First-principles data

* GaInTe$_{3}$ (Cmc2$_{1}$), uniaxial [100] strain of +3%: r²SCAN+D3(BJ) first-shell Te bond distance (max.) 3.059 angstrom, average transverse strain -1.053 %